Computed values

With r2SCAN, we obtain for intermetallic AcThNi$_{4}$ [P4/nmm] a cell volume (12 atoms) of 227.2 Å³.
With PBEsol, we obtain for aluminum monosulfide (AlS) [Pnnm] a cell volume (Z = 4) of 180.6 Å³ and a volume per atom of 22.57 Å³.
Calculations on D019 Ti$_{3}$In with PBEsol yield a cell volume of 139.6 Å³ and a number of atoms in the cell of 8.
Calculations on Ca$_{2}$Ni$_{6}$GaC (calcium nickel gallium carbide) [R$\bar{3}$m] with r2SCAN yield a cell volume (hexagonal axes) of 421.7 Å³ and a number of atoms in the cell of 30.
Calculations on rock-salt yttrium phosphide [Fm$\bar{3}$m] with r²SCAN+rVV10 yield a cell volume of 181.9 Å³ and a number of atoms in the cell of 8.
Calculations on B2 PdCu [Pm-3m] with PBEsol yield a cell volume of 25.96 Å³, a number of formula units Z of 1 and a volume per atom of 12.98 Å³.
With PBEsol, we obtain for Ag$_{8}$SnGe$_{3}$ (silver tin germanide) [P1] a cell volume of 210.5 Å³ and a number of formula units Z of 1.
Calculations on galena (PbS) [Fm-3m] with PBE yield a cell volume of 215.9 Å³, a number of atoms in the cell of 8 and a volume per atom of 26.98 Å³.
With MS0, we obtain for Cd2Mg2STe2Se [Amm2] a cell volume of 477.5 Å³ and a number of atoms in the cell of 16.
Calculations on ScZrP$_{2}$ (scandium zirconium phosphide) [R$\bar{3}$m] with PET-OMAD-S (machine-learned potential) yield a cell volume (hexagonal axes) of 214.9 Å³ and a number of formula units Z of 3.
Calculations on cuprous oxide (Cu$_{2}$O) [Pn$\bar{3}$m] with rigid-ion Morse (force field) yield a cell volume of 77.88 Å³ and a number of atoms in the cell of 6.
With rev-vdW-DF2, we obtain for Ag$_{3}$Al$_{2}$GaSe$_{6}$ (silver aluminum gallium selenide) [P31m] a cell volume (Z = 1) of 260.1 Å³.
Calculations on gallium monochloride (GaCl) [Cmcm] with PET-OMat-S+D3(BJ) (machine-learned potential) (remark: doubtful: it relaxed to a cell whose proportions differ from the given one's by over 8%) yield a cell volume (Z = 4) of 210.8 Å³.
Calculations on CoNi2Cu [P4/mmm] with PET-OMat-S (machine-learned potential) yield a cell volume of 44.05 Å³ and a number of atoms in the cell of 4.
With PBE, we obtain for YAuH$_{2}$O$_{4}$ [Pm] a cell volume of 89.08 Å³ and a number of atoms in the cell of 8.
With PBEsol, we obtain for magnesium chromate (MgCrO$_{4}$) [I4$_{1}$/amd] a cell volume of 268.5 Å³ and a number of atoms in the cell of 24.